Computed values

Task: estimate the r2SCAN+rVV10 result for cubic MnPo (F4̄3m, No. 216).
Answer: net magnetic moment μ 0.00 μB/atom

Q: What does r2SCAN give for hexagonal Zr₅NiSb₃ (P6₃/mcm, No. 193)?
A: The ΔV_ZP/V_static is 0.33 % of volume, the mean atomic volume V_at (T = 300 K) is 20.85 A^3/atom, the crystal density (300 K) is 7.79 g/cc, the static-lattice bulk modulus is 123 GPa, the B(0 K) is 121 GPa and the B(300 K) is 118 GPa.

Task: estimate the r2SCAN result for cubic VFe₂Zn (Fm3̄m, No. 225).
Answer: average volume per atom 12.7 A^3/atom

Q: What does r2SCAN give for a (110) slab of orthorhombic ordered Ba₁.₅Ca₀.₅Sn (Ibam, No. 72) (terminated by half a plane of Ba, with Ba beneath, from the bulk band edges)?
A: The E_vac − E_VBM is 2.05 eV.